DFT results

1. CaCoInSiV4 [I4/mmm]: r2SCAN (remark: the magnetic order is undecided) magnetic moment 0.09 μB/formula unit
2. AgBa4Hf2Nb4O24Rb3Zr2 [Cmm2]: r2SCAN net magnetic moment 0.00 μB/formula unit
3. double perovskite Ba2MnO6W: HSEsol (remark: not the ground state) net moment 5.0 μB/formula unit
4. O8S2Sm2Ta3 [Pnnm]: r2SCAN (remark: 4f moments left out) total magnetic moment 0.00 μB per formula unit
5. Nb2RuFe [P4/mmm]: RPBE (remark: another spin order may be lower) net magnetic moment 1.49 μB/formula unit
6. KCuTe [Cmcm]: PBE total magnetic moment 0.00 μB per formula unit
7. RaBaO2 [Fd-3m]: r2SCAN magnetic moment per formula unit 0.00 μB
8. VWS4 [P-6m2]: LDA (VWN) total magnetic moment per formula unit 0.00 μB
9. KSiSrTe3 [Cmcm]: r2SCAN total magnetic moment 0.00 μB per formula unit
10. Ga5InS2Se4 [Cm]: r2SCAN+rVV10 magnetic moment per formula unit 0.00 μB
11. CoInLi2 [I-4m2]: r2SCAN total magnetic moment 0.00 μB/formula unit
12. KNbO6Te [Pnma]: r2SCANh magnetic moment 0.00 μB/formula unit